HSE06+D3 run on F₃Pb [#163] finished: volume of the unit cell = 305.1 Å³, number of atoms in the cell = 16, volume per atom = 19.07 Å³
MACE-MPA-0 (machine-learned potential) run on Mg₃Ni₅PdSb₃ [#44] finished: unit cell volume (Z = 2) = 367.7 Å³, volume per atom = 15.32 Å³
SevenNet-0 (machine-learned potential) run on CsCl-type RuTi finished: unit cell volume (2 atoms) = 29.38 Å³
r2SCAN run on As₂In₄PSb [#115] finished: volume of the unit cell = 234.8 Å³, number of formula units Z = 1, volume per atom = 29.34 Å³
PET-OMat-S (machine-learned potential) run on Bi₂In₂Sn [#12] finished: unit cell volume = 608.1 Å³, number of formula units Z = 4
PBEsol run on FeSiY [#62] finished: unit-cell volume = 192.6 Å³, number of formula units Z = 4
r2SCAN+rVV10 run on CrTcI6 [P42/m] finished: unit cell volume = 575.2 Å³, number of atoms in the cell = 16, volume per atom = 35.95 Å³
r2SCAN+rVV10 run on Zn3In2S6 [P3m1] finished: volume of the conventional unit cell (Z = 1) = 234.2 Å³
r2SCAN run on InNiO₆Sc₂ [#146] finished: unit-cell volume (hexagonal axes) = 341.0 Å³, number of atoms in the cell = 30
PBE+U run on KNi3F7 [Imma] finished: conventional cell volume = 560.1 Å³, number of formula units Z = 4, volume per atom = 12.73 Å³
Vashishta (force field) run on wurtzite InP [#186] finished: conventional cell volume = 103.4 Å³, number of atoms in the cell = 4
r2SCAN run on Mn₄S₃Se [#156] finished: volume of the conventional unit cell = 177.9 Å³, number of formula units Z = 1